DFT results

At the DFT (PBEsol) level, Sn6CSe2 (C2/m) shows a mean first-shell distance at the Sn site of 2.718 angstrom.
According to r2SCAN meta-GGA, monoclinic Hf4Zn2Sn5 (P2/m) has a mean first-shell distance at the Sn site of 3.123 angstrom.